Simulation summary

HSE06 with spin–orbit coupling gives holes in PKU-5 (Al4B6O15) a peak relaxation-time-normalized power factor at room temperature of 11 ×10¹⁰ W/(m K² s), a peak relaxation-time-normalized power factor at 600 K of 16 ×10¹⁰ W/(m K² s) and a peak relaxation-time-normalized power factor at 900 K of 16 ×10¹⁰ W/(m K² s).
PBEsol gives lanthanum tantalum oxide (LaTaO₄) (space group P2/c) a mean bond length at the La site for 8-fold coordination of 2.490 Å.
r2SCAN predicts that a Ga-for-Hg substitution in cadmium mercury zinc sulfide (Cd₂Hg₂ZnS₅) (space group F222) (1-in-6 replacement) has a unit cell dimension a of 5.771 Å, a cell parameter along the b axis of 5.789 Å, a cell length c of 28.99 Å, an avg. dopant–NN distance (4 neighbors) of 2.314 Å and a relative change in volume per atom of -0.571 %.
PBEsol predicts that LiAlS2 (space group I-42d) has a frequency of the lowest Γ-point optical mode (negative values denote imaginary frequencies) of 124.2 cm⁻¹.